DFT results

With DFT-r2SCAN, we obtain for Nb$_{3}$Ge$_{2}$ (P4/mbm, No. 127) an intrinsic resistivity at 300 K of 64 uOhm cm.
Calculations on Bi$_{2}$InSr$_{2}$ (Cmc2$_{1}$, No. 36) with r²SCAN+rVV10 yield a stiffness matrix element C$_{11}$ of 76.1 GPa, a stiffness matrix element C$_{12}$ of 23.8 GPa, a stiffness matrix element C$_{13}$ of 15.9 GPa, a stiffness matrix element C$_{22}$ of 59.5 GPa, a stiffness matrix element C$_{23}$ of 14.9 GPa and a stiffness matrix element C$_{33}$ of 33.3 GPa.
With DFT-r2SCAN, we obtain for Sn$_{4}$AuSb (Cmcm, No. 63) a real part of the relative permittivity at 633 nm of -30 and an absorptive part ε$_{2}$ of the complex permittivity for 633 nm light of 25.
With r²SCAN+U, we obtain for Pb3Fe2F12 (P-1) a formation energy relative to the convex hull of 0.0 meV atom⁻¹, a ρ$_{calc}$ of 6.66 g/cm^3 and a formation enthalpy with spin-orbit coupling of -2.557 eV atom⁻¹.
Calculations on the Ag$_{4}$Sc(101) surface (I4/m, No. 87) (Ag-terminated, with Ag and Sc beneath) with DFT-r2SCAN yield a displacement of surface silver atoms away from the middle of the slab of -0.10 Å.
Calculations on thio-LISICON Li$_{4}$GeS$_{4}$ with r²SCANh yield a net spin moment of 0.0 μB per atom.
Calculations on O incorporated on the P sublattice ($\mathrm{O_{P}}$) in yttrium pentaphosphide (P2$_{1}$/m, No. 11) (4f site at (0.29, 0.53, 0.4)) with DD-RSH-CAM yield an ε(+/0) − E$_{v}$ of 0.60 eV and an E$_{c}$ − ε(+/0) of 0.04 eV.
Calculations on Zn$_{2}$CdO$_{3}$ (Cc, No. 9) with DFT-r2SCAN yield a modulus of rigidity (G) of 30.2 GPa, an elastic modulus of 84.4 GPa, a lateral contraction ratio ν of 0.39, a ρ$_{calc}$ of 6.15 g/cm^3, a bulk modulus (K) of 133 GPa and a universal anisotropy index A^U of 2.3.
Calculations on CuPdScY (F-43m, No. 216) with DFT-r2SCAN yield a density of states at the Fermi level of 0.69 per eV per atom.
Calculations on Y$_{2}$Ca (I4/mmm, No. 139) with DFT-r2SCAN yield a stiffness matrix element C$_{11}$ of 58.1 GPa, a stiffness matrix element C$_{12}$ of 7.3 GPa, a stiffness matrix element C$_{13}$ of 25.8 GPa, a stiffness matrix element C$_{33}$ of 33.1 GPa, a stiffness matrix element C$_{44}$ of 22.8 GPa and a stiffness matrix element C$_{66}$ of 13.6 GPa.
With Boltzmann equation in r²SCAN, we obtain for Be$_{2}$ZnSe$_{3}$ (P3m1, No. 156) (temperature: 300, grain: 20) a Tr(κ$_{L}$)/3 at 300 K from DFT (r2SCAN) and the Boltzmann transport equation of 24.47 W m⁻¹ K⁻¹, a minimum principal component of κ$_{ph}$(300 K) from the BTE at the r²SCAN level of 16.93 W m⁻¹ K⁻¹, a ratio of maximum to minimum directional lattice thermal conductivity at 300 K from the Boltzmann transport equation with the r2SCAN functional of 1.67, a mean relative phonon linewidth at 300 K (BTE, r2SCAN) of 0.59 %, a coherence fraction κ$_{C}$/(κ$_{P}$ + κ$_{C}$) at 300 K from r2SCAN BTE calculations of 0.37 % and a mean phonon thermal conductivity κ$_{ph}$ at 300 K and 20 nm grain size calculated with the r2SCAN functional of 5.2 W m⁻¹ K⁻¹.
With DFT-r2SCAN, we obtain for Al$_{2}$Sr$_{3}$N$_{4}$ (Pnna, No. 52) an E(VB) − E(VB−1) of 0.00 eV.
Calculations on AuTl$_{2}$Br$_{5}$ (C2/m, No. 12) with r²SCAN+rVV10 yield an electron effective mass along b of 0.18 m_0, a m$_{e}$*[001] of 0.36 m_0 and an electron effective mass m* parallel to the reciprocal axis a* of 10 m_0.
Calculations on IrNiBaGe$_{2}$ (I-4m2, No. 119) with DFT-r2SCAN yield a density of states at the Fermi level of 0.48 per eV per atom.
Calculations on magnesium fluoride (I4$_{1}$/amd, No. 141) (at a temperature of 300 K) with DFT-r2SCAN yield a median free path ℓ of the phonons that carry heat of 17 nm, a median group velocity of heat-carrying phonons of 3.4 km s⁻¹ and a median lifetime of heat-carrying phonons of 5.1 ps.
With r²SCAN+rVV10 with HSE06 band edges, we obtain for I4/mcm KN3(112) on P4mm BaTiO3(100) a valence band lineup (KN$_{3}$ measured from BaTiO$_{3}$) of 0.66 eV and a conduction band lineup (KN$_{3}$ measured from BaTiO$_{3}$) of 2.90 eV.